Formula & Space group & Theory & Conventional cell volume [Å³] & Number of formula units Z \\
\hline
Hf1 Ir1 Mo1 Zr1 & F-43m, #216 & DFT (r2SCAN) & 282.6 & 4 \\